Task: estimate the r2SCAN result for CsCaZrF7 (No. 63).
Answer: ε_p of occupied Cs states -4.13 eV